{"formula": "YZrSnC", "sg": "No. 187", "xc": "BEEF-vdW", "conventional cell volume [Å³]": 160.9, "number of atoms in the cell": 8}
{"formula": "Ti3NiS6", "sg": "No. 148", "xc": "SevenNet-0 (machine-learned potential)", "unit cell volume (hexagonal axes, 30 atoms) [Å³]": 506.8}
{"formula": "Hf2Cd", "sg": "No. 139", "xc": "rVV10", "cell volume [Å³]": 131.9, "number of formula units Z": 2}
{"formula": "C18H6Br2N2O2", "sg": "No. 14", "xc": "r2SCAN+rVV10", "unit cell volume (60 atoms) [Å³]": 690.6}
{"formula": "Ba3As5PN8O6", "sg": "No. 1", "xc": "hybrid DFT (HSE06)", "cell volume [Å³]": 337.0, "number of atoms in the cell": 23, "volume per atom [Å³]": 14.65}
{"formula": "Ni5CuSn6", "sg": "No. 164", "xc": "DFT (r2SCAN)", "cell volume [Å³]": 206.8, "number of atoms in the cell": 12}
{"formula": "Mg3Ir2RhSi3", "sg": "P-62m", "xc": "DFT-PBEsol", "unit-cell volume [Å³]": 131.0, "number of atoms in the cell": 9, "volume per atom [Å³]": 14.55}
{"formula": "LuNi", "sg": "Pnma", "xc": "DFT (r2SCAN)", "conventional cell volume [Å³]": 148.2, "number of atoms in the cell": 8}
{"formula": "Na4SiCN4", "sg": "No. 12", "xc": "DFT (r2SCAN)", "unit cell volume (20 atoms) [Å³]": 285.9}
{"formula": "Y3AcAu4Sn4", "sg": "No. 215", "xc": "DFT (r2SCAN)", "cell volume [Å³]": 317.9, "number of atoms in the cell": 12, "volume per atom [Å³]": 26.49}
{"formula": "NiAgCu4", "sg": "No. 6", "xc": "DFT-PBEsol", "volume of the unit cell (Z = 1) [Å³]": 72.61}
{"formula": "Si3SbAs2", "sg": "No. 12", "xc": "r2SCAN+D4", "conventional cell volume (Z = 4) [Å³]": 595.9}
{"formula": "MgZnAl4S8", "sg": "No. 216", "xc": "DFT (r2SCAN)", "conventional cell volume [Å³]": 1029, "number of formula units Z": 4}
{"formula": "LaGaAl", "sg": "No. 194", "xc": "DFT (r2SCAN)", "cell volume V [Å³]": 148.0, "number of atoms in the cell": 6}
{"formula": "scandium aluminate perovskite", "sg": "No. 62", "xc": "RPBE", "unit-cell volume (Z = 4) [Å³]": 195.6, "volume per atom [Å³]": 9.780}
{"formula": "NaSbTe2", "sg": "No. 156", "xc": "PET-OMAD-S (machine-learned potential)", "volume of the unit cell [Å³]": 152.3, "number of atoms in the cell": 4, "volume per atom [Å³]": 38.07}